Within r²SCAN+U, Ni2Co3O8 (space group P-1) is found to have a plasma frequency of 0.43 eV, a root mean square (RMS) electron velocity on the Fermi surface of 1.22 ×10⁵ m/s, a ρ0λ product of 362 ×10⁻¹⁶ Ω m², a ħω_p,min of 0.10 eV, a highest plasma frequency ωp in any direction of 0.59 eV and a resistivity–mean free path product along the best axis of 208 ×10⁻¹⁶ Ω m². Within DFT (r2SCAN), AgAu3Zn8 (space group Fmmm) is found to have a plasma frequency of 7.74 eV, a root mean square (RMS) electron velocity on the Fermi surface of 11.2 ×10⁵ m/s, a ρ0λ product of 9.65 ×10⁻¹⁶ Ω m², a ħω_p,min of 6.86 eV, a highest plasma frequency ωp in any direction of 8.17 eV and a resistivity–mean free path product along the best axis of 8.74 ×10⁻¹⁶ Ω m². Within DFT (r2SCAN), SrAu (space group Pnma, No. 62) is found to have a plasma frequency of 3.53 eV, a root mean square (RMS) electron velocity on the Fermi surface of 5.34 ×10⁵ m/s, a ρ0λ product of 22.4 ×10⁻¹⁶ Ω m², a ħω_p,min of 3.07 eV, a highest plasma frequency ωp in any direction of 3.88 eV and a resistivity–mean free path product along the best axis of 18.5 ×10⁻¹⁶ Ω m². La2Co3RhAs4 (space group P-4m2) was studied in DFT (r2SCAN), where its plasma frequency equals 2.41 eV, its root mean square (RMS) electron velocity on the Fermi surface equals 2.94 ×10⁵ m/s, its ρ0λ product equals 28.6 ×10⁻¹⁶ Ω m², its ħω_p,min equals 1.83 eV, its highest plasma frequency ωp in any direction equals 2.65 eV and its resistivity–mean free path product along the best axis equals 24.3 ×10⁻¹⁶ Ω m². Within DFT (r2SCAN), BaPt2Si (space group Pnma, No. 62) is found to have a plasma frequency of 2.23 eV, a root mean square (RMS) electron velocity on the Fermi surface of 4.06 ×10⁵ m/s, a ρ0λ product of 42.8 ×10⁻¹⁶ Ω m², a ħω_p,min of 1.75 eV, a highest plasma frequency ωp in any direction of 2.98 eV and a resistivity–mean free path product along the best axis of 25.7 ×10⁻¹⁶ Ω m². Within DFT (r2SCAN), Y3Mg3Ir2Al (space group P-62m) is found to have a plasma frequency of 3.59 eV, a root mean square (RMS) electron velocity on the Fermi surface of 4.54 ×10⁵ m/s, a ρ0λ product of 19.0 ×10⁻¹⁶ Ω m², a ħω_p,min of 2.72 eV, a highest plasma frequency ωp in any direction of 4.89 eV and a resistivity–mean free path product along the best axis of 10.4 ×10⁻¹⁶ Ω m². Within DFT (r2SCAN), Mg4NiSb (space group Immm, No. 71) is found to have a plasma frequency of 3.85 eV, a root mean square (RMS) electron velocity on the Fermi surface of 5.42 ×10⁵ m/s, a ρ0λ product of 18.9 ×10⁻¹⁶ Ω m², a ħω_p,min of 2.97 eV, a highest plasma frequency ωp in any direction of 4.40 eV and a resistivity–mean free path product along the best axis of 15.4 ×10⁻¹⁶ Ω m². Within DFT (r2SCAN), ScTiIr2 (space group P4/mmm, No. 123) is found to have a plasma frequency of 5.43 eV, a root mean square (RMS) electron velocity on the Fermi surface of 4.59 ×10⁵ m/s, a ρ0λ product of 8.28 ×10⁻¹⁶ Ω m², a ħω_p,min of 3.78 eV, a highest plasma frequency ωp in any direction of 6.09 eV and a resistivity–mean free path product along the best axis of 6.64 ×10⁻¹⁶ Ω m². La6IrP2S3 (space group C2/m, No. 12) was studied in r²SCAN+rVV10, where its plasma frequency equals 2.17 eV, its root mean square (RMS) electron velocity on the Fermi surface equals 3.22 ×10⁵ m/s, its ρ0λ product equals 37.7 ×10⁻¹⁶ Ω m², its ħω_p,min equals 1.46 eV, its highest plasma frequency ωp in any direction equals 2.62 eV and its resistivity–mean free path product along the best axis equals 25.4 ×10⁻¹⁶ Ω m². Within DFT (r2SCAN), La2Rh4Ga3Sn (space group P-4m2) is found to have a plasma frequency of 3.69 eV, a root mean square (RMS) electron velocity on the Fermi surface of 4.43 ×10⁵ m/s, a ρ0λ product of 17.5 ×10⁻¹⁶ Ω m², a ħω_p,min of 2.54 eV, a highest plasma frequency ωp in any direction of 4.15 eV and a resistivity–mean free path product along the best axis of 13.8 ×10⁻¹⁶ Ω m². Mg2ZnAl3 (space group Cm, No. 8) was studied in DFT (r2SCAN), where its plasma frequency equals 5.78 eV, its root mean square (RMS) electron velocity on the Fermi surface equals 10.4 ×10⁵ m/s, its ρ0λ product equals 16.2 ×10⁻¹⁶ Ω m², its ħω_p,min equals 5.08 eV, its highest plasma frequency ωp in any direction equals 6.58 eV and its resistivity–mean free path product along the best axis equals 12.5 ×10⁻¹⁶ Ω m². Ba2AuAt (space group R-3m, No. 166) was studied in r²SCAN+rVV10, where its plasma frequency equals 1.20 eV, its root mean square (RMS) electron velocity on the Fermi surface equals 3.32 ×10⁵ m/s, its ρ0λ product equals 119 ×10⁻¹⁶ Ω m², its ħω_p,min equals 0.66 eV, its highest plasma frequency ωp in any direction equals 1.39 eV and its resistivity–mean free path product along the best axis equals 89.9 ×10⁻¹⁶ Ω m². Ba4Au (space group I4_1/amd, No. 141) was studied in DFT (r2SCAN), where its plasma frequency equals 1.32 eV, its root mean square (RMS) electron velocity on the Fermi surface equals 1.74 ×10⁵ m/s, its ρ0λ product equals 54.0 ×10⁻¹⁶ Ω m², its ħω_p,min equals 1.27 eV, its highest plasma frequency ωp in any direction equals 1.42 eV and its resistivity–mean free path product along the best axis equals 50.4 ×10⁻¹⁶ Ω m². Ni3Se4 (space group R-3m, No. 166) was studied in r²SCAN+rVV10, where its plasma frequency equals 4.14 eV, its root mean square (RMS) electron velocity on the Fermi surface equals 5.35 ×10⁵ m/s, its ρ0λ product equals 15.7 ×10⁻¹⁶ Ω m², its ħω_p,min equals 2.83 eV, its highest plasma frequency ωp in any direction equals 4.66 eV and its resistivity–mean free path product along the best axis equals 12.7 ×10⁻¹⁶ Ω m². Within DFT (r2SCAN), Pt2Cu5Ga (space group Pbam, No. 55) is found to have a plasma frequency of 5.31 eV, a root mean square (RMS) electron velocity on the Fermi surface of 7.76 ×10⁵ m/s, a ρ0λ product of 14.6 ×10⁻¹⁶ Ω m², a ħω_p,min of 5.01 eV, a highest plasma frequency ωp in any direction of 5.77 eV and a resistivity–mean free path product along the best axis of 12.4 ×10⁻¹⁶ Ω m². Sr2Pd5Cu2Bi (space group P4/mbm, No. 127) was studied in DFT (r2SCAN), where its plasma frequency equals 2.65 eV, its root mean square (RMS) electron velocity on the Fermi surface equals 5.09 ×10⁵ m/s, its ρ0λ product equals 37.6 ×10⁻¹⁶ Ω m², its ħω_p,min equals 2.37 eV, its highest plasma frequency ωp in any direction equals 3.13 eV and its resistivity–mean free path product along the best axis equals 29.2 ×10⁻¹⁶ Ω m².